Simulation summary

crystal	space group	case	method	result
PbBi2O4	C2/m	-	r2SCAN+rVV10	E_above_hull 56 meV atom⁻¹; E_coh per atom 4.07 eV/atom; volumetric mass density 9.20 g cm⁻³; heat of formation with spin-orbit effects included -1.117 eV/atom
Mg2B24C	P-4n2	boron vacancy (V_B), site 8i at 0.08 0.33 0.6	HSE06 hybrid DFT	transition level ε(2-/3-) measured from the VBM 3.10 eV; transition level ε(2-/3-) measured down from the CBM 0.29 eV
(111)-oriented ordered Cs0.5Rb0.5CO2 surface	Pmc21	-	r2SCAN+rVV10	E_surf 0.30 J/m^2
VSb4O12	P1	-	r2SCAN+U shifted to the HSE06 gap	refractive index (589 nm, 12° from c) 2.08; RI at 589 nm (vibration direction 45° from b) 2.10; refractive index at 589 nm for light polarized at 42° to a 2.18